1. monoclinic Pd16Ni2B3 in C2/m, double counting: fixed, bands: pbesol, kelvin: 600: PBEsol+DMFT at 600 K with a fixed double counting magnetic-ion character at the poorer band edge in DMFT, set to 0 if gapless or if a wide band determines the gap 0.00 %
2. cubic Nb3TiBa4O12 in Im-3m, double counting: following, bands: r2scan, kelvin: 600: r2SCAN+DMFT at 600 K magnetic-ion character at the poorer band edge in DMFT, set to 0 if gapless or if a wide band determines the gap 0.00 %
3. orthorhombic Th2MnN3 in Immm: PBEsol+DMFT at 600 K magnetic-ion character at the poorer band edge in DMFT, set to 0 if gapless or if a wide band determines the gap 0.00 %
4. NbVSe6 in Pm, double counting: fixed, bands: pbesol, kelvin: 600: PBEsol+DMFT at 600 K with a fixed double counting magnetic-ion character at the poorer band edge in DMFT, set to 0 if gapless or if a wide band determines the gap 0.00 %